Computed values

orthorhombic zinc gallium oxide (Imma, No. 74); DFT-r2SCAN; energy above hull 57 meV/atom; cohesive energy 4.60 eV/atom; density 6.22 g/cm³ [observed: ZnGa2O4 (spinel, Fd-3m): density = 6.17 g/cm³ (single crystal)]
CrCuGa2 (P4/mmm); DFT-r2SCAN; mean Bader charge (Cr) 0.63 e; mean Bader charge (Cu) -0.31 e; mean Bader charge (Ga) -0.16 e
Mg4Pt3Ag (R-3m); DFT-r2SCAN; wavelength (dip in reflectance) 560 nm; reflectance (dip in reflectance) 65 %
monoclinic Cu2HgSiTeS3 (Cm, No. 8); DFT-r2SCAN (remark: signs depend on the cell's orientation); piezoelectric stress coefficient (e11) -0.10 C/m²; piezoelectric stress coefficient (e12) -0.11 C/m²; piezoelectric stress coefficient (e13) -0.15 C/m²; piezoelectric stress coefficient (e15) 0.32 C/m²; piezoelectric stress coefficient (e24) -0.83 C/m²; piezoelectric stress coefficient (e26) 0.00 C/m²